Simulation summary

crystal & space group & method & remark & result \\
\hline
GaBN2 & Pmm2 & r2SCAN+D3(BJ) & - & unit cell volume (Z = 4) 189.2 Å³; volume per atom 11.83 Å³ \\
chalcopyrite ZnGeAs$_{2}$ & No. 122 & DFT-PBE & - & unit-cell volume (16 atoms) 375.8 Å³ \\
YCr$_{2}$B$_{6}$ & No. 71 & DFT-PBEsol & - & unit-cell volume (18 atoms) 161.3 Å³ \\
ScZn$_{2}$Ge & No. 123 & DFT-PBEsol & - & cell volume V 63.76 Å³; number of formula units Z 1; volume per atom 15.94 Å³ \\
Y$_{3}$RhZn$_{2}$ & No. 123 & vdW-DF3-opt1 & - & volume of the conventional unit cell (6 atoms) 125.9 Å³ \\
Si$_{2}$GeO$_{6}$ & No. 21 & DFT-r2SCAN & - & unit cell volume (Z = 2) 261.4 Å³ \\
V7Mn & I4/mmm & DFT-HSE06 & - & unit cell volume 201.6 Å³; number of formula units Z 2 \\
MgZnSi$_{2}$O$_{6}$ & No. 23 & r2SCAN+D3(BJ)-ATM & - & volume of the conventional unit cell 555.1 Å³; number of formula units Z 4 \\
ordered Ba$_{0.5}$Ca$_{0.5}$Cd$_{2}$Sb$_{2}$ & No. 10 & PET-OMat-S (machine-learned potential) & - & unit cell volume (10 atoms) 316.6 Å³ \\
Zr$_{4}$B$_{2}$TeSe & No. 187 & DFT-r2SCAN & - & unit cell volume 147.9 Å³; number of formula units Z 1 \\
PdGe$_{11}$O$_{24}$ & No. 2 & r2SCANh & - & volume of the conventional unit cell 657.4 Å³; number of atoms in the cell 72; volume per atom 9.130 Å³ \\
TiIrBi & F-43m & DFT (LDA) & - & conventional cell volume (12 atoms) 237.5 Å³ \\
Pb4CdSe5 & R-3m & GFN1-xTB (tight binding) & - & cell volume (hexagonal axes, 30 atoms) 775.4 Å³ \\
LiAlSi & No. 216 & DFT (LDA) & - & cell volume 198.8 Å³; number of atoms in the cell 12 \\
Na10Mn13P12 & P4mm & DFT-r2SCAN & - & conventional cell volume (35 atoms) 650.6 Å³ \\
SrCaSn3O8 & Cm & MACE-MPA-0+D3(BJ) (machine-learned potential) & - & cell volume V 379.2 Å³; number of formula units Z 2 \\
BaSrTi2O6 & P4mm & DFT-PBEsol & - & cell volume 122.3 Å³; number of atoms in the cell 10 \\
ordered LiFeP$_{0.5}$As$_{0.5}$ & No. 99 & MACE-MPA-0 (machine-learned potential) & - & unit-cell volume 83.49 Å³; number of atoms in the cell 6 \\
Au$_{3}$Cu$_{2}$ & No. 71 & SevenNet-0 (machine-learned potential) & doubtful: it relaxed to a cell whose proportions differ from the given one's by over 8% & volume of the unit cell (10 atoms) 157.2 Å³ \\
SnGe & No. 186 & DFT-r2SCAN & - & conventional cell volume 230.0 Å³; number of formula units Z 4 \\
Bi$_{2}$Cu$_{2}$O$_{5}$ & No. 166 & r2SCAN+rVV10 & - & cell volume (hexagonal axes, 27 atoms) 365.3 Å³ \\
CoAlO$_{4}$H$_{2}$ & No. 166 & r2SCAN+rVV10 & - & unit cell volume (hexagonal axes) 181.0 Å³; number of formula units Z 3 \\
NiV2 & Fm-3m & DFT-PBEsol & - & cell volume V (Z = 4) 167.5 Å³ \\
Zr$_{3}$C & No. 182 & MS1 & - & conventional cell volume (Z = 2) 152.5 Å³ \\